Simulation summary

Task: estimate the r²SCAN result for Mn3Os2Re (P4/mmm).
Answer: conventional cell volume (Z = 1) 81.00 Å³

Q: What does r2SCAN+rVV10 give for AgS2 (C2/m)?
A: The conventional cell volume is 254.5 Å³, the number of formula units Z is 4 and the volume per atom is 21.21 Å³.

Q: What does GGA-PBE give for MgAgAs-type LuNiSb?
A: The conventional cell volume is 249.5 Å³ and the number of atoms in the cell is 12.

Q: What does HSE06 give for AgAuBaMg (R3m)?
A: The conventional cell volume (hexagonal axes) is 339.6 Å³, the number of formula units Z is 3 and the volume per atom is 28.30 Å³.

Task: estimate the SCAN+rVV10 result for LaZnSi (P-6m2).
Answer: conventional cell volume 66.67 Å³ and number of atoms in the cell 3

Task: estimate the vdW-DF3-opt1 result for BiF6Li (P312).
Answer: conventional cell volume (Z = 1) 102.0 Å³

Q: What does r2SCAN+SOC give for CuGeP2 (I-42d)?
A: The conventional cell volume (16 atoms) is 297.2 Å³.

Q: What does PET-OMat-S (machine-learned potential) give for AgCuGa2Zr8 (P422)?
A: The conventional cell volume (12 atoms) is 245.2 Å³.

Q: What does PET-OMat-S (machine-learned potential) give for HgIn4SSb4 (R3m)?
A: The conventional cell volume (hexagonal axes, Z = 3) is 1047 Å³.

Task: estimate the rev-vdW-DF2 result for Hf2S4Se2Ta (Cm).
Answer: conventional cell volume (Z = 2) 392.6 Å³

Q: What does SevenNet-0 (machine-learned potential) give for Fe4NbSc (F-43m)?
A: The conventional cell volume (Z = 4) is 324.8 Å³.

Task: estimate the LAK result for B2 InPd.
Answer: conventional cell volume (2 atoms) 37.51 Å³

Q: What does r2SCAN+rVV10 give for F5H4K (C2221)?
A: The conventional cell volume is 495.6 Å³ and the number of formula units Z is 4.

Task: estimate the PBE+U result for NiO8P2V (P21/m).
Answer: conventional cell volume (24 atoms) 280.3 Å³ and volume per atom 11.68 Å³

Task: estimate the PET-OMat-S (machine-learned potential) result for BiLiPd2 (P4/mmm).
Answer: conventional cell volume (Z = 1) 71.75 Å³

Task: estimate the r²SCAN result for AlBN3Y (P3m1).
Answer: conventional cell volume 67.52 Å³ and number of formula units Z 1

Q: What does optB88-vdW give for I4Zr (P2/c)?
A: The conventional cell volume (10 atoms) is 418.9 Å³.

Task: estimate the LAK result for HfO4Si (P-3m1).
Answer: conventional cell volume (Z = 2) 266.0 Å³

Task: estimate the GGA-PBE result for KYOS (Pmm2).
Answer: conventional cell volume 108.6 Å³ and number of formula units Z 1

Task: estimate the PET-OMat-S (machine-learned potential) result for NaCl-type CaSe.
Answer: conventional cell volume (8 atoms) 212.6 Å³

Task: estimate the LDA result for Zr4N (Cmmm).
Answer: conventional cell volume 185.4 Å³ and number of formula units Z 2

Task: estimate the PW91 result for NbSiC2 (P3m1).
Answer: conventional cell volume (Z = 2) 99.10 Å³

Task: estimate the r2SCAN+rVV10 result for Cd2SeS (P-4m2).
Answer: conventional cell volume 106.6 Å³, number of formula units Z 1 and volume per atom 26.66 Å³

Task: estimate the GGA-PBE result for Ba2O6SnTi (Amm2).
Answer: conventional cell volume (Z = 2) 283.7 Å³